DFT results

When CaY6ZrON7 [P4/mmm] is calculated with r²SCAN+rVV10, the net magnetic moment is 0.00 μB/formula unit.
When SnBiPSe [R3m] is calculated with r2SCAN, the net magnetic moment is 0.00 μB/formula unit.
We ran r2SCAN on BaNiC [C2/m] (remark: the magnetic order is undecided) and found that its net magnetic moment is 0.00 μB/formula unit.
We ran r2SCAN on V8Ru3Pd [P4/mmm] and found that its net magnetic moment is 2.21 μB/formula unit.
When NbCo$_{4}$Ag [F$\bar{4}$3m] is calculated with PBEsol, the net magnetic moment is 2.92 μB/formula unit.
When CuO$_{2}$ (copper peroxide) [Fd$\bar{3}$m] is calculated with PBEsol (remark: another spin order may be lower), the net magnetic moment is 0.96 μB/formula unit.
When Mn$_{2}$FeSn$_{3}$ [Cmmm] is calculated with HSE06 (remark: other calculations of this phase find no net moment), the net magnetic moment is 10.18 μB/formula unit.
We ran r2SCAN on Ta$_{2}$CuZn$_{3}$ [P6$_{3}$/mmc] (remark: the magnetic order is undecided) and found that its net magnetic moment is 0.50 μB/formula unit.
We ran PBEsol on Cr$_{7}$Se$_{8}$ [C2/m] and found that its net magnetic moment is 21.77 μB/formula unit.
When TiPtS$_{3}$Se [P3m1] is calculated with r²SCAN+D3(BJ), the net magnetic moment is 0.30 μB/formula unit.
When Gd2Cu2In [P4/mbm] is calculated with HSE06, the net magnetic moment is 15.37 μB/formula unit.
We ran r²SCAN+rVV10 on V$_{2}$F$_{9}$ [P2$_{1}$/c] and found that its net magnetic moment is 0.00 μB/formula unit.
We ran r2SCAN on SrLa$_{2}$ZnO$_{5}$ [I4/mcm] and found that its net magnetic moment is 0.00 μB/formula unit.
We ran r2SCAN on CrPd$_{14}$In [P4/mmm] and found that its net magnetic moment is 2.52 μB/formula unit.
When YbAgS$_{2}$ [I4$_{1}$/amd] is calculated with r2SCAN (remark: the magnetic order is undecided), the net magnetic moment is 0.67 μB/formula unit.
We ran HSE06 on LiCaAlBi$_{2}$ [P3m1] and found that its net magnetic moment is 0.00 μB/formula unit.
We ran PBEsol on CsLaOs$_{4}$Si$_{4}$ [P4/mmm] and found that its net magnetic moment is 0.00 μB/formula unit.
We ran r2SCAN on LuIr$_{2}$BeB [Cmcm] and found that its net magnetic moment is 0.00 μB/formula unit.
When Sr2US4 [Pbam] is calculated with r²SCAN+rVV10, the net magnetic moment is 2.00 μB/formula unit.
When CuVTeSe [Pmm2] is calculated with PBEsol (remark: another spin order may be lower), the net magnetic moment is 2.0 μB/formula unit.
When NbReB [P-62m] is calculated with r2SCAN, the net magnetic moment is 0.00 μB/formula unit.
We ran OFR2 on MnRu [P4/mmm] and found that its net magnetic moment is 0.00 μB/formula unit.
We ran r2SCAN on LiMn$_{4}$Pt$_{3}$ [Pmmm] and found that its net magnetic moment is 0.00 μB/formula unit.
When CdVO$_{3}$ [Pnma] is calculated with PBEsol+SOC, the net magnetic moment is 1.00 μB/formula unit.